First-principles data

Pt3SSe3Te2 [P3m1] | BEEF-vdW | conventional cell volume 216.5 Å³ | number of atoms in the cell 9